DFT results

- PbLaO₂Cl [No. 11]: r²SCANh unit-cell volume (Z = 2) 226.3 Å³